DD-RSH-CAM with spin-orbit coupling predicts that Ga6S7 (P-3m1, no. 164) has a calculated lowest direct band-to-band transition energy minus band gap in DD-RSH-CAM of 0.00 eV. DD-RSH-CAM with spin-orbit coupling predicts that Ca3Ga2P4 (Pnnm) has a calculated lowest direct band-to-band transition energy minus band gap in DD-RSH-CAM of 0.00 eV. DD-RSH-CAM with spin-orbit coupling predicts that CsNa2PS4 (Pmn2_1, no. 31) has a calculated lowest direct band-to-band transition energy minus band gap in DD-RSH-CAM of 0.09 eV. DD-RSH-CAM with spin-orbit coupling predicts that Na6BiH2Br (Fm-3m, no. 225) has a calculated lowest direct band-to-band transition energy minus band gap in DD-RSH-CAM of 0.00 eV. DD-RSH-CAM with spin-orbit coupling predicts that LuScCl3 (C2/m) has a calculated lowest direct band-to-band transition energy minus band gap in DD-RSH-CAM of 0.12 eV. DD-RSH-CAM with spin-orbit coupling predicts that hexagonal La2O3 (P-3m1) has a calculated lowest direct band-to-band transition energy minus band gap in DD-RSH-CAM of 0.16 eV. DD-RSH-CAM predicts that Al3PS3 (Pm) has a calculated lowest direct band-to-band transition energy minus band gap in DD-RSH-CAM of 0.00 eV. DD-RSH-CAM with spin-orbit coupling gives PbCdCl4 (I4_1/amd, no. 141) a calculated lowest direct band-to-band transition energy minus band gap in DD-RSH-CAM of 0.59 eV. DD-RSH-CAM with spin-orbit coupling gives Na5SbS4I2 (Amm2, no. 38) a calculated lowest direct band-to-band transition energy minus band gap in DD-RSH-CAM of 0.16 eV. DD-RSH-CAM with spin-orbit coupling predicts that NaI3Br3 (P1, no. 1) has a calculated lowest direct band-to-band transition energy minus band gap in DD-RSH-CAM of 0.00 eV. DD-RSH-CAM with spin-orbit coupling predicts that Na2Ba2OTe2 (I4/mmm, no. 139) has a calculated lowest direct band-to-band transition energy minus band gap in DD-RSH-CAM of 0.01 eV. DD-RSH-CAM with spin-orbit coupling predicts that defect chalcopyrite CdAl2Te4 (I-4, no. 82) has a calculated lowest direct band-to-band transition energy minus band gap in DD-RSH-CAM of 0.01 eV. DD-RSH-CAM with spin-orbit coupling gives InHfSe3 (P-3m1, no. 164) a calculated lowest direct band-to-band transition energy minus band gap in DD-RSH-CAM of 0.77 eV. DD-RSH-CAM with spin-orbit coupling predicts that anti-CdCl2-type Cs2O (R-3m) has a calculated lowest direct band-to-band transition energy minus band gap in DD-RSH-CAM of 0.68 eV. DD-RSH-CAM gives MgH(BH4) (Pbcm, no. 57) a calculated lowest direct band-to-band transition energy minus band gap in DD-RSH-CAM of 0.08 eV. DD-RSH-CAM with spin-orbit coupling gives Cs2KP (Pmmn, no. 59) a calculated lowest direct band-to-band transition energy minus band gap in DD-RSH-CAM of 0.30 eV.